Compound	Space group	Functional	a-axis refractive index at 589 nm	Refractive index nb at 589 nm	Refractive index at 589 nm for light polarized along c
Sm₃SbO₇	Cmcm, #63	r²SCAN shifted to the HSE06 gap	1.98	1.99	1.98